Computed values

compound & space group & system & functional & remark & result \\
\hline
Ge$_3$(BF$_4$)F$_5$ & P2$_1$/c & - & r2SCAN+rVV10 & - & average volume of germanium atoms by Bader partitioning 16.9 Å3; average volume of boron atoms by Bader partitioning 1.0 Å3; average volume of fluorine atoms by Bader partitioning 14.3 Å3 \\
Ca$_2$TiO$_4$ & Pnma & V$_{O}$, 4c position, (x, y, z) = (0.05, 0.25, 0.72) & r2SCAN with HSE06 band edges & further charges may be stable & number of unpaired electrons per defect of charge +2 0.00; number of unpaired electrons per defect of charge +1 1; number of unpaired electrons per defect of charge 0 0.00 \\
oP$_{10}$-CrB$_4$(101) on top of rhombohedral LaCuO$_2$(01$\bar{1}$2) & - & - & r2SCAN+rVV10 with HSE06 band edges & this method failed a lab check: a barrier's change between two metals on one substrate & n-type barrier height 1.47 eV; p-type barrier height 2.34 eV \\
Ni5Pt2Sb & Fmmm & - & r²SCAN & - & ΔE$_f$ -0.09 eV atom⁻¹ \\
Hf$_2$AlSi & Amm2 & - & r²SCAN & - & shear modulus 80.1 GPa; Young's modulus 202 GPa; ν 0.26; density 9.52 g/cc; bulk modulus 138 GPa; universal anisotropy factor A$_U$ 1.1 \\
δ-TaN & Fm-3m & dilute Ru solute & r²SCAN & it replaces Ta; with a chemical potential of -0.6 eV for the replaced atom & impurity solution energy relative to its pure element 2.23 eV \\
TiGaBr$_6$ & R$\bar{3}$ & - & SevenNet-l3i5 (machine-learned potential) & - & ΔE$_f$ -1.03 eV atom⁻¹ \\
4H-SiC–a-Al$_{0.5}$Mg$_{0.5}$O$_{1.07}$N$_{0.12}$ interface & - & - & r²SCAN & a learned potential made the glass & dielectric layer mass density 2.844 g/cc; insulator ε$_∞$ 2.857 \\
HfRhAu$_2$ & Pmmn & - & r²SCAN & - & cell volume per atom 16.9 Å³/atom \\
Ho$_2$O$_2$Se & P$\bar{3}$m1 & conduction electrons & r2SCAN + spin-orbit coupling & - & thermopower at room temperature for a doping level of 1e+18 cm⁻³ -492 uV/K; thermopower at room temperature for a doping level of 1e+19 cm⁻³ -296 uV/K; thermopower at room temperature for a doping level of 1e+20 cm⁻³ -124 uV/K; thermopower at room temperature for a doping level of 1e+21 cm⁻³ -38 uV/K \\
CrNi$_9$Al$_2$ & P4/mmm & - & r²SCAN & - & R(450 nm) 63 %; R(550 nm) 67 %; R(633 nm) 69 %; R(650 nm) 70 % \\
Nd$_2$Mn$_3$Cu$_9$P$_7$ & P$\bar{6}$ & - & r²SCAN & - & average volume of neodymium atoms by Bader partitioning 18.1 Å3; average volume of manganese atoms by Bader partitioning 11.2 Å3; average volume of copper atoms by Bader partitioning 11.8 Å3; average volume of phosphorus atoms by Bader partitioning 18.3 Å3 \\
CaMgRhIn$_3$ & Pmma & Mg 2p3/2 core level & HSE & - & binding energy relative to the Fermi level 49.30 eV \\
tetragonal WO$_3$(001) with a cubic BaF$_2$(111) overlayer & - & - & r2SCAN+rVV10 & - & ideal work of separation (W$_{sep}$) 0.19 J/m^2; minimum interfacial distance 2.75 Å; potential step due to the interface dipole 0.08 eV \\
Li$_3$Sc$_3$TcO$_8$ & R$\bar{3}$m & - & r²SCAN & - & m$_e$* 2.30 m_0 \\
YCu$_5$In$_7$ & Imm2 & - & r²SCAN & - & Fermi-level DOS projected onto Y 4d orbitals (per eV per Y atom) 0.56; Fermi-level DOS projected onto Cu 3d orbitals (per eV per Cu atom) 0.064; Fermi-level DOS projected onto In 5s orbitals (per eV per In atom) 0.072; Fermi-level DOS projected onto In 5p orbitals (per eV per In atom) 0.21 \\
FeIn2TeSe3 & P1 & - & r2SCAN+rVV10 & - & Pugh ratio (K/G) 2.04; longitudinal acoustic velocity 3.20 km s⁻¹; shear wave velocity 1.74 km s⁻¹; Debye velocity 1.94 km s⁻¹; θ$_D$ 189 K; κ$_{min}$ 0.40 W/mK \\
Hg$_2$CdTeSe$_2$ & Cmc2$_1$ & positive charge carriers (holes) & r2SCAN + spin-orbit coupling & The undoped crystal's own electrons and holes change the coefficient by 10 μV/K or more up to 10¹⁹ per cm³ at 300 K, up to 10²⁰ at 600 K and up to 10²⁰ at 900 K, and the second set's often at heavier doping and lower temperature too. Those values, of which some even have their sign reversed, hang on the gap, and on giving electrons and holes the same relaxation time. r2SCAN usually makes a gap too narrow. HSE06 gives these bands a gap of 0.29 eV & peak thermoelectric power factor per relaxation time at 600 K for a thermopower magnitude of 100 μV/K or more 14 ×10¹⁰ W/(m K² s) \\
Cs$_2$Gd$_2$TeS$_3$ & P3m1 & - & r2SCAN+rVV10 & - & m$_e$* (∥ ab) 0.56 m_0; effective electron mass in the c direction 0.66 m_0 \\
KOsF$_6$ & R$\bar{3}$ & - & r²SCAN & - & ΔE$_f$ -2.41 eV atom⁻¹ \\
Ca$_3$Cu$_2$Zn$_2$Sb$_4$ & P$\bar{3}$m1 & neutral Zn$_{Sb}$ (4-fold site), 44 atoms per supercell & GGA-PBEsol & - & mean density of states in a window of roughly ±0.4 eV centred on E$_F$ 0.178 states/eV per atom \\
NaTlOsCl$_6$ & C2 & - & r2SCAN+rVV10 & - & Néel point 20 K; T$_{MF}$ 29 K; Curie–Weiss temperature -29 K; spin-wave bandwidth 8.1 meV; speed of the fastest magnons 6.4 km s⁻¹; minimum spin-wave velocity 2.1 km s⁻¹ \\
K$_2$Li$_3$GaO$_4$ & P2$_1$/c & - & r²SCAN & - & ΔE$_f$ -1.96 eV atom⁻¹ \\
Ba$_3$TiSn$_2$O$_9$ & P$\bar{3}$m1 & - & r²SCAN & without LO-TO splitting & highest-frequency Γ mode without LO–TO splitting 749 cm-1 \\
K$_6$Ge$_2$O$_7$ & P2$_1$/c & - & r²SCAN & - & powder d$_{eff}$ 0.00 pm/V; maximum SHG coefficient d for parallel pump and harmonic polarizations 0.00 pm/V \\
Mg$_8$Sn & I4/mmm & - & r²SCAN & - & Fermi-level DOS projected onto Sn 5s orbitals (per eV per Sn atom) 0.044; Fermi-level DOS projected onto Sn 5p orbitals (per eV per Sn atom) 0.30 \\
AgCrSe2 & R3m & - & r²SCAN & - & E$_{hull}$ 44 meV per atom; cohesive energy of the solid 3.39 eV atom⁻¹; density 6.59 g/cc \\
Fm-3m Al(100) on Fd-3m Pd13Te3(100) & - & - & r2SCAN+rVV10 & - & ideal work of separation (W$_{sep}$) 4.15 J/m^2; minimum interfacial distance 2.46 Å; Φ(film) − Φ(substrate) -0.313 eV \\
SrLaFeRuO$_6$ & Pc & 99Ru Mössbauer parameters & r²SCAN & - & Ru Mössbauer isomer shift with respect to ruthenium metal -0.25 mm/s; Ru quadrupole coupling constant 0.81 mm/s; V$_{zz}$(Ru) 10.4 ×10²¹ V/m²; EFG asymmetry parameter η at the Ru site 0.25 \\
Co2FeAl & Fm-3m & - & r²SCAN & - & cell volume per atom 11.3 Å³/atom \\
Pb$_5$Zr$_3$Ti$_2$O$_{15}$ & Cm & - & r2SCANh & - & optical dielectric constant 5.55 \\
YAsO$_3$ & R3m & - & r²SCAN & signs depend on the cell's orientation & piezoelectric polarisation per unit strain, e$_{15}$ -0.32 C m⁻²; piezoelectric polarisation per unit strain, e$_{22}$ 0.36 C m⁻²; piezoelectric polarisation per unit strain, e$_{31}$ -0.22 C m⁻²; piezoelectric polarisation per unit strain, e$_{33}$ 0.13 C m⁻² \\